DFT results

Formula & Space group & System & Theory & Average transverse strain [%] \\
\hline
wurtzite BP & P63mc & +1% uniaxial strain along [0001] & PBEsol & -0.057 \\
HfSiC2 & P3m1 & -2.4% uniaxial strain along [1-100] & PBEsol & 0.748 \\
NiAs-type ScTe & - & +1.2% uniaxial strain along [0001] & PBEsol & -0.539 \\
BeHgS2 & R3m & +3.6% uniaxial strain along [0001] & PBEsol & -1.265 \\
MgZn2O3 & P3m1 & +0.5% uniaxial strain along [0001] & PBEsol & -0.142 \\
Ti2CGe MAX phase & P63/mmc & +0.75% uniaxial strain along [0001] & PBEsol & -0.199 \\
rhombohedral Sb & R-3m & -0.5% uniaxial strain along [1-100] & PBEsol & 0.173 \\
MoP & P-6m2 & -1% uniaxial strain along [11-20] & PBEsol & 0.252 \\